Computed values

formula	space group	theory	result
Ge$_2$BO$_3$Br	#150	TPSS	volume of the unit cell (Z = 1) 119.8 Å³; volume per atom 17.12 Å³
SbVO$_3$F	#14	PBE+U	volume of the unit cell (24 atoms) 337.4 Å³